compound, symmetry, functional, remark, result
V2AgO4, Pmma, PBE+U, another spin order may be lower, net moment per formula unit 3.00 μB
Rb2S3, Cmc2_1, r²SCAN+rVV10, -, magnetic moment per formula unit 0.00 μB